BaLa3Bi4 [Pm-3m] by isotropic Eliashberg theory in r2SCAN -> superconducting critical temperature T_c (isotropic Migdal–Eliashberg, r2SCAN) 0.0 K
rock-salt NbC by isotropic Eliashberg theory in r2SCAN -> superconducting critical temperature T_c (isotropic Migdal–Eliashberg, r2SCAN) 16.3 K; vs measured: superconducting temperature = 10.1 K (NaCl type)
NaPdH3 [Pm-3m] by isotropic Eliashberg theory in r2SCAN -> superconducting critical temperature T_c (isotropic Migdal–Eliashberg, r2SCAN) 0.2 K
NaSrPtH6 [F-43m] by isotropic Eliashberg theory in r2SCAN -> superconducting critical temperature T_c (isotropic Migdal–Eliashberg, r2SCAN) 0.5 K
Hg3Tl [Pm-3m] by isotropic Eliashberg theory in r2SCAN -> superconducting critical temperature T_c (isotropic Migdal–Eliashberg, r2SCAN) 3.1 K
Ti2CuN [P6_3/mmc] by isotropic Eliashberg theory in r2SCAN -> superconducting critical temperature T_c (isotropic Migdal–Eliashberg, r2SCAN) 0.1 K